| formula | symmetry | functional | shortest Au–Zn bond length [Å] | shortest Li–Zn bond length [Å] | shortest Li–Au bond length [Å] |
|---|---|---|---|---|---|
| Li3Au3Zn2 | Immm | DFT-r2SCAN | 2.68 | 2.73 | 2.74 |